r2SCAN+rVV10 run on a-SnO₂–ZnO–In₂O₃ (80 mol% SnO₂, 14.7 mol% ZnO, 5.3 mol% In₂O₃) (remark: a learned potential made the glass) finished: volumetric mass density = 6.629 g/cc, Young's modulus E = 129.353 GPa, average cation coordination number = 5.712, average bond distance = 2.070 angstrom, energy of formation ΔEf = -1.740 eV/atom
AM05 run on zinc-blende SiGe [F-43m] finished: computed smallest direct gap = 1.655 eV
DFT (PBEsol) run on Sr3IrN3 [P63/m], (0001) surface, 7.9 Å film finished: electron work function = 2.9 eV
r2SCAN meta-GGA run on WMo11 [Immm] finished: σ_abs/V for a small spherical nanoparticle in water at λ = 400–700 nm = 8.9 μm²/μm³, σ_abs/V for a small spherical nanoparticle in water at λ = 700–1350 nm = 4.7 μm²/μm³
HSE12s run on cubic Co1 P1 Rh1 [F-43m] finished: volume per atom = 12 Å³/atom
r2SCAN meta-GGA run on monoclinic Cu2 Hg1 S2 Se2 Sn1 [C2], Hg 4f, reference: mercury, in space group 166 finished: Fermi-level-referenced binding energy (BE) = 99.98 eV, core-level shift = 0.08 eV, initial-state contribution to the core-level shift = -0.20 eV, final-state screening contribution to the chemical shift = 0.28 eV
r2SCAN meta-GGA run on monoclinic Ca2 Pt1 Zn2 [C2/c] (remark: metallic, and in good metals electrons carry most of the heat) finished: bulk-to-shear modulus ratio = 2.68, longitudinal sound velocity vL = 3.49 km/s, shear wave velocity = 1.74 km/s, average sound velocity = 1.96 km/s, Debye temperature = 209 K, lower limit of lattice thermal conductivity = 0.50 W m⁻¹ K⁻¹
r2SCAN+U run on Cu5Cr2O10 [P-1] finished: 44 component of the elastic stiffness tensor in Voigt notation = 41.4 GPa, 55 component of the elastic stiffness tensor in Voigt notation = 32.2 GPa, 66 component of the elastic stiffness tensor in Voigt notation = 43.5 GPa, 14 component of the elastic stiffness tensor in Voigt notation = -2.8 GPa, 15 component of the elastic stiffness tensor in Voigt notation = 24.9 GPa, 16 component of the elastic stiffness tensor in Voigt notation = 22.5 GPa